Calculated properties

Within r2SCAN+U, inverse spinel dicobalt titanate (#74) is found to have a total magnetic moment per formula unit of 0.00 μB.

triclinic LiOH·H₂O (#1) was studied in r2SCAN+rVV10, where its net magnetic moment equals 0.00 μB per formula unit.